DFT results

compound; symmetry; case; method; remark; result
rubidium zirconium fluoride Rb₂ZrF₆; P3̄m1; -; r2SCAN; -; "energy above hull 0.0 meV/atom; cohesive energy 5.06 eV/atom; density 4.04 g/cm³"
Sr₇GeN₆; Pbcn; lithium-for-strontium substitution (Li_Sr), Wyckoff position 8d at (0.04, 0.24, 0.52); r²SCAN with HSE06 band edges; further charges may be stable; emission width at 300 K (electron capture at charge 0) 0.38 eV
Sc2Mn7; P1; -; r2SCAN; -; calculated band gap 0.00 eV
K3In2As3; Cmce; -; r²SCAN+rVV10; -; "energy above hull 0.0 meV/atom; cohesive energy 2.75 eV/atom; density 3.85 g/cm³"
stannite SnCdCu₂S₄; I4̄2m; -; PBE0; -; calculated gap between filled and empty levels 1.703 eV
thallium europium tungsten oxide TlEuW₂O₈; C2/c; -; r²SCAN shifted to the HSE06 gap; -; "calculated onset above band gap 0.10 eV; onset of direct absorption at 10 per μm 2.94 eV; direct absorption at 589 nm 0.00 per μm; efficiency of an ideal solar cell 0.5 μm thick by direct absorption 7.5 %"
Er(IO₃)₃·2H₂O; P1̄; -; HSE06; 4f levels left out; "calculated least direct gap 5.23 eV; calculated band gap with spin-orbit coupling 5.13 eV; calculated least direct gap with spin-orbit coupling 5.17 eV"
Ba(OH)Br; Pnma; interstitial Br, in the growth that favours it most; r²SCAN with HSE06 band edges; -; formation energy with Fermi level in mid gap 2.10 eV